In3ZnY3Ge2 [P-62m, #189] by r²SCAN → zz component of the In electric-field-gradient tensor in its principal axis system -5.07 ×10²¹ V/m², (V_xx − V_yy)/V_zz at the In site 0.50, size of the In NMR quadrupolar coupling C_Q 94.7 MHz, highest nuclear quadrupole resonance frequency of indium 15.5 MHz, zz component of the Ge electric-field-gradient tensor in its principal axis system -9.97 ×10²¹ V/m², (V_xx − V_yy)/V_zz at the Ge site 0.00
InSr2O3Br [P4/nmm, #129] by r²SCAN+rVV10 → zz component of the In electric-field-gradient tensor in its principal axis system 6.65 ×10²¹ V/m², (V_xx − V_yy)/V_zz at the In site 0.00, size of the In NMR quadrupolar coupling C_Q 124 MHz, highest nuclear quadrupole resonance frequency of indium 20.7 MHz, zz component of the Br electric-field-gradient tensor in its principal axis system 2.08 ×10²¹ V/m², (V_xx − V_yy)/V_zz at the Br site 0.00